When Ba₄As₂I (R3̄m) is calculated with r²SCAN+rVV10, the energy above the convex hull is 41 meV per atom, the cohesive energy is 3.81 eV atom⁻¹, the DOS at EF is 0.24 per eV per atom, the γ_band is 3.92 mJ/(mol K²), the theoretical density is 4.24 g/cm³ and the ΔHf (incl. SOC) is -1.457 eV atom⁻¹.

When AgNiPd₆ (P4/mmm) (-0.5% uniaxial strain along [001]) is calculated with PBEsol+DMFT, the electronic heat capacity coefficient is 25.888 mJ/(mol K²).